First-principles data

At the r2SCAN level, CaScGe [P4/nmm] shows an interband imaginary permittivity ε″ at 0.5 eV of 8.1, an interband imaginary permittivity ε″ at 0.75 eV of 7.3, an interband imaginary permittivity ε″ at 1 eV of 9.0, an interband imaginary permittivity ε″ at 1.25 eV of 7.1, an interband imaginary permittivity ε″ at 1.5 eV of 7.2 and an interband imaginary permittivity ε″ at 2 eV of 18.
According to r2SCAN+rVV10, Ti(0001) on TaN-ended TaN(11−21) (ε-TaN structure) has a metal–substrate distance of 1.84 Å.
At the r2SCANh level, Sr₂ScO₃ [Immm] shows a density of 4.65 g/cm³ and a ΔE vs. competing phases of 96 meV atom⁻¹.
At the HSE06 level, Ga₄AlSb₅(100) surface [I4̄] (9.7 Å film) shows a surface electron affinity χ of 4.07 eV.
At the r2SCAN+rVV10 level, Ce₂AgBr₈ [C2/m] shows an electric field gradient Vzz at Ag of 2.97 ×10²¹ V/m² and a quadrupole asymmetry parameter for silver of 0.98.
At the r2SCAN+rVV10 with HSE06 band edges level, H on S's site in 2H-WS2 [P63/mmc] shows a number of singly occupied orbitals in the +1 charge state of 0.00, a number of singly occupied orbitals in the 0 charge state of 1 and a number of singly occupied orbitals in the -1 charge state of 0.00.
At the PET-OMAD-S (machine-learned potential) level, HfTa3P2 [I4mm] shows an enthalpy of formation of -0.73 eV/atom.
According to r2SCAN with HSE06 band edges, the point defect Mg_Sc in Sr₂ScTaO₆ [P2₁/c] (remark: further charges may be stable) has a trap level Et − Ev (0/-) of 0.84 eV and a trap depth Ec − Et (0/-) of 4.25 eV.